Task: estimate the r2SCAN result for Ni3Pt3Al2 (Pmmm).
Answer: interband ε2 (0.5 eV) 23, interband ε2 (0.75 eV) 32, interband ε2 (1 eV) 45, interband ε2 (1.25 eV) 44, interband ε2 (1.5 eV) 39 and interband ε2 (2 eV) 30

Task: estimate the r2SCAN result for Cu2MnTe3 (P21/m).
Answer: formation energy -0.25 eV per atom

Q: What does r2SCAN give for Mg5Zr (P4/mmm)?
A: The formation energy is 0.01 eV per atom.

Q: What does r²SCAN+rVV10 give for La3As2Te (P-3m1)?
A: The elastic constant (C11) is 118 GPa, the elastic constant (C12) is 35.7 GPa, the elastic constant (C13) is 49.9 GPa, the elastic constant (C33) is 102 GPa, the elastic constant (C44) is 54.7 GPa and the elastic constant (C14) is 21.0 GPa.